Simulation summary

| formula | space group | system | method | calculated E_LUMO − E_HOMO [eV] | net spin magnetization integrated over the cell [Bohr magnetons] | highest spin moment of any atom [Bohr magnetons] |
|---|---|---|---|---|---|---|
| cubic ordered Mg0.5Zn0.5TlF3 | Fm-3m | Cu_Zn, substituted fraction x = 1/4 | B3PW91 | 2.897 | 1 | 0.860 |